DFT results

With PBE, we obtain for Rb2Pd3Te4 (Fddd) a volume of the unit cell (72 atoms) of 2394 Å³ and a volume per atom of 33.25 Å³.
With r2SCAN+U, we obtain for V5O12 (P1) a volume of the unit cell (Z = 1) of 186.5 Å³.
With PBEsol, we obtain for scheelite-type NaO₄Re a volume of the unit cell of 334.4 Å³ and a number of atoms in the cell of 24.
With vdW-DF-cx, we obtain for Cu3Si (Pm-3m) a volume of the unit cell of 46.39 Å³ and a number of formula units Z of 1.
With r²SCAN, we obtain for ThOs2SiC (Cmcm) a volume of the unit cell (Z = 4) of 319.0 Å³.
Calculations on tetragonal triiron tetraselenide (P-42m) with r²SCAN yield a volume of the unit cell of 172.5 Å³ and a number of formula units Z of 1.
Calculations on monoclinic C₂H₄N₂O₂ (P2₁/c) with r2SCAN+D3(BJ) yield a volume of the unit cell of 173.5 Å³ and a number of formula units Z of 2.
Calculations on TlHg2SbF6 (P-31m) with r2SCAN+rVV10 yield a volume of the unit cell (Z = 1) of 199.8 Å³.
Calculations on orthorhombic scandium(III) selenide (Pnma) with vdW-DF3-opt2 yield a volume of the unit cell (20 atoms) of 416.2 Å³.
Calculations on orthorhombic Ga₂B₄N₃As₃ (Amm2) with r2SCAN+D3(BJ) yield a volume of the unit cell (Z = 2) of 360.5 Å³ and a volume per atom of 15.02 Å³.
With MACE-MPA-0 (machine-learned potential), we obtain for orthorhombic Hf₂AlLiO₆ (Pmm2) a volume of the unit cell (Z = 1) of 129.0 Å³ and a volume per atom of 12.90 Å³.
Calculations on La4GePTe2 (P2/m) with HSE06 yield a volume of the unit cell (Z = 1) of 251.9 Å³ and a volume per atom of 31.49 Å³.
With PBEsol, we obtain for monoclinic InAu₃Sb (P2/m) a volume of the unit cell of 215.7 Å³, a number of atoms in the cell of 10 and a volume per atom of 21.57 Å³.
With PET-OMat-S (machine-learned potential), we obtain for tetragonal CoRuZrP₂ (I-4m2) a volume of the unit cell (10 atoms) of 137.8 Å³.
With PBE, we obtain for Li2SiO3 (Cmc21) a volume of the unit cell of 244.7 Å³ and a number of atoms in the cell of 24.
With PET-OMat-S (machine-learned potential), we obtain for trigonal NiCo₂Ta₃Si₃ (P3m1) a volume of the unit cell of 136.7 Å³ and a number of formula units Z of 1.
Calculations on monoclinic Hg₃PbSn₂Ca₃O₆Cl₆ (Cm) with PBEsol yield a volume of the unit cell (Z = 2) of 838.5 Å³.
Calculations on tetragonal In₂Pt₂CdSc (P-4m2) with PBEsol yield a volume of the unit cell of 128.4 Å³ and a number of atoms in the cell of 6.
With r²SCAN, we obtain for Na7Fe3O4S4 (P-4) a volume of the unit cell of 302.0 Å³, a number of formula units Z of 1 and a volume per atom of 16.78 Å³.
Calculations on tetragonal Pd₂B (I4/mcm) with PET-OMat-S (machine-learned potential) yield a volume of the unit cell of 143.7 Å³ and a number of atoms in the cell of 12.
Calculations on orthorhombic AuPd₃Fe (Cmcm) with HSE06 yield a volume of the unit cell of 303.1 Å³ and a number of atoms in the cell of 20.
With PBE+U, we obtain for orthorhombic NbTaO₅ (Cmcm) a volume of the unit cell of 537.6 Å³ and a number of atoms in the cell of 28.
Calculations on orthorhombic palladium ditelluride (Pnnm) with HSE06 (remark: doubtful: it relaxed to a cell whose proportions differ from the given one's by over 8%) yield a volume of the unit cell (6 atoms) of 154.9 Å³ and a volume per atom of 25.82 Å³.
Calculations on rhombohedral TaCeC₂ (R-3m) with r²SCAN yield a volume of the unit cell (hexagonal axes) of 163.7 Å³ and a number of atoms in the cell of 12.